Computed values

r2SCAN+rVV10 predicts that BiMg2VO6 (#63) has a mean atomic volume of 13.1 Å3/atom.